Computed values

Compound, Space group, Case, Theory, Substitution energy [eV]
W₃MoS₇Se, Pm, "Br_S center (site 6 of 7), 1/28 substitution", rVV10, 1.88